Formula	Symmetry	Theory	low-frequency dielectric constant
LiAgScAlS$_4$	I$\bar{4}$	DFT (PBEsol)	8.3